Calculated properties

Al5Fe2Ti in I4/mmm, No. 139; PBEsol+DMFT; Sommerfeld constant 103.44 mJ/(mol K²)
Ta5Nb3 in Im-3m; PBEsol+DMFT; Sommerfeld constant 26.264 mJ/(mol K²)